Simulation summary

Within MACE-MPA-0 (machine-learned potential), indium-site iridium in blue gold (In2Au) (1-in-16 replacement) is found to have a ΔE_sub of 1.9 eV.
Within r2SCAN+rVV10, Cd5Hg5Te2S8 (space group C2) is found to have a net spin moment of 0.0 μB per atom.
Zn3Pt2Sr (space group P6/mmm) was studied in r2SCAN meta-GGA, where its V/N equals 18 Å3/atom.
Within r2SCAN meta-GGA, SnLi2TeO6 (space group Pnn2) is found to have a first-neighbor distance r(Te–O) of 1.92 Å, a first-neighbor distance r(Li–O) of 1.94 Å and a first-neighbor distance r(Sn–O) of 2.04 Å.
Within HSEsol, Mo2Mg4O9 (space group C2/c) (remark: the magnetic order is undecided) is found to have a net spin moment of 0.1 μB per atom.
Within r2SCAN+rVV10, PtAsS4 (space group C2/m) (600 K) is found to have a third- to second-order force ratio F3/F2 in percent at classical thermal displacements of 20, a four-phonon share of heat-carrying phonon scattering in per cent of 8 and a percent of lattice heat conduction due to interband phonon tunneling of 6.
Within r2SCAN with the coupling to phonons, Ga4IrCa (space group Pmma) is found to have a γ (r2SCAN) of 4.13 mJ/(mol K²).
ilmenite-type NbNaO3 (space group R-3) was studied in a model fitted to full electron-phonon transport (PBEsol, on bands fitted to HSE06's), where its optimal orientation-averaged p-type S²σ from a model fitted to full e-ph matrix elements equals 9.8 μW/(cm K²).
beta-AlGaO3 was studied in r2SCAN meta-GGA, where its energy offset between the first and second valence bands equals 0.32 eV.
RuNdBa2O6 (space group Fm-3m) was studied in r2SCAN meta-GGA, where its magnitude of the Ru quadrupole coupling constant equals 0.285 MHz, its highest NQR transition frequency for Ru equals 0.085 MHz, its oxygen electric field gradient (Vzz) equals 4.44 ×10²¹ V/m², its EFG asymmetry parameter η at the O site equals 0.04, its magnitude of the O quadrupole coupling constant equals 2.75 MHz and its highest NQR transition frequency for O equals 0.825 MHz.
Within r2SCAN meta-GGA, Sn6Nb6Sc (space group P6/mmm) is found to have a 3d orbital population per Sc atom (occupied states) of 1.8, an EF-referenced center of mass of the occupied Sc 3d partial DOS of -1.47 eV, a 4d orbital population per Nb atom (occupied states) of 4.3, an EF-referenced center of mass of the occupied Nb 4d partial DOS of -2.14 eV, a 5s orbital population per Sn atom (occupied states) of 1.3 and an EF-referenced center of mass of the occupied Sn 5s partial DOS of -7.77 eV.
Within r2SCAN meta-GGA, GaFe14V (space group Cmmm) is found to have a DOS(EF) of 0.47 per eV per atom.
Ni3Ag2F8 (space group C2/m) was studied in r2SCAN+U, where its Pugh's ductility index (B/G) equals 4.18, its longitudinal wave velocity equals 4.17 km s⁻¹, its shear wave velocity equals 1.77 km s⁻¹, its vm equals 2.01 km s⁻¹, its Debye temperature θD equals 250 K and its theoretical minimum κL equals 0.75 W m⁻¹ K⁻¹.
Y3Ag4Al2 (space group C2/m) was studied in r2SCAN meta-GGA, where its DOS(EF) equals 0.58 per eV per atom.
Hg2Cd2SeTe3 (space group R3m) was studied in DFT-LDA, where its V/N equals 32 Å3/atom.
Within r2SCAN meta-GGA, dilute nitrogen-site boron in Ti3HfN4 (space group Pm-3m) (remark: with a chemical potential of -2.92 eV for the replaced atom) is found to have an impurity solution energy relative to its pure element of -0.81 eV.
Cu2S (space group P43212) was studied in HSE06 hybrid DFT, where its calculated minimum vertical gap between the valence and conduction bands equals 1.89 eV. Experimentally, Cu2S (γ (chalcocite), P21/c) has a smallest direct gap of 1.7 eV (film, 300 K, transmission and reflection).
Within r2SCAN + spin-orbit coupling, electrons in Bi2In2Se5 (space group P-3m1) (remark: The undoped crystal's own electrons and holes change the coefficient by 10 μV/K or more up to 10²¹ per cm³ at 300 K, up to 10²¹ at 600 K and up to 10²¹ at 900 K, and the second set's often at heavier doping and lower temperature too. Those values, of which some even have their sign reversed, hang on the overlap, and on giving electrons and holes the same relaxation time. r2SCAN can close a real gap. HSE06 gives these bands no gap) is found to have a (S²σ/τ)_max at T = 900 K of 10 ×10¹⁰ W/(m K² s).
Within rev-vdW-DF2, ZnGeTe2 (space group P3m1) (remark: doubtful: two programs disagree under rev-vdW-DF2) is found to have a wavenumber of the lowest-lying optical phonon at the Brillouin zone centre (negative if imaginary) of 49.56 cm^-1.
Within r2SCAN meta-GGA, TiP2 (space group I4/mcm) is found to have an intraband plasma frequency of 2.98 eV, an rms Fermi velocity ⟨v_F²⟩^(1/2) of 5.65 ×10⁵ m/s, a product of electrical resistivity ρ and carrier mean free path λ of 31.4 ×10⁻¹⁶ Ω m², a minimum unscreened plasma frequency of 2.64 eV, an ωp,max of 3.57 eV and a ρ0λ along the best axis of 22.1 ×10⁻¹⁶ Ω m².
In3Rh2 (space group Immm) was studied in r2SCAN meta-GGA, where its rhodium electric field gradient (Vzz) equals -4.79 ×10²¹ V/m² and its EFG asymmetry parameter η at the Rh site equals 0.04.
AcHO (space group P4/nmm) was studied in r2SCAN meta-GGA, where its net spin moment equals 0.0 μB per atom.
amorphous Fe81B10Co9 was studied in r2SCAN meta-GGA (remark: a learned potential made the glass), where its cv (harmonic, 500 K) equals 0.459 J/(g K) and its cv (harmonic, 600 K) equals 0.465 J/(g K).
Within r2SCAN+rVV10, BiIn (space group Pnnm) is found to have a ΔEf of 0.0 eV atom⁻¹.
Within r2SCAN meta-GGA, Ni7Sn2SiP2 (space group I4/mmm) is found to have a calculated band gap of 0.0 eV.
LaMgZnAl (space group F-43m) was studied in r2SCAN meta-GGA, where its average Bader volume of La equals 24.0 Å3, its average Bader volume of Mg equals 7.7 Å3, its average Bader volume of Zn equals 26.4 Å3 and its average Bader volume of Al equals 32.5 Å3.
Within HSE06 hybrid DFT, YHfPt4Si2 (space group P-6m2) is found to have a calculated band gap of 0.0 eV.
Within MACE-MPA-0 (machine-learned potential), Sc4AsS2 (space group Cmcm) is found to have a V/N of 19 Å3/atom.
Within r2SCAN with HSE06 band edges, interstitial H in BeGeN2 (space group Pna21) (in the growth that favours it most) is found to have an E_f(q = +1, EF = E_VBM) of -0.21 eV and an E_f(q = -1, EF = E_VBM) of 6.37 eV.
NiV2S4 (space group C2/m) was studied in r2SCAN meta-GGA, where its second-order elastic constant C11 equals 146 GPa, its second-order elastic constant C12 equals 34.4 GPa, its second-order elastic constant C13 equals 44.0 GPa, its second-order elastic constant C22 equals 154 GPa, its second-order elastic constant C23 equals 58.0 GPa and its second-order elastic constant C33 equals 163 GPa.
Within DFT-LDA, YS (space group Fm-3m) (at the lattice parameters of LaS) is found to have a calculated band gap of 0.0 eV. Measurements on unstrained YS (Fm-3m) find a band gap of 0 eV (a metal, no gap).
Within DFT (PBEsol), Sn4Ge2STe5 (space group P3m1) is found to have a V/N of 28 Å3/atom.